Simulation summary

According to phonons at Γ and the response to a field (r2SCAN), wolframite indium tantalate (P2/c) (temperature: 300, bands: hse06, carriers: holes, doping: 19) has an ε_static as supplied to AMSET of 17.0 and an effective polar optical phonon energy ħω_po of 68 meV.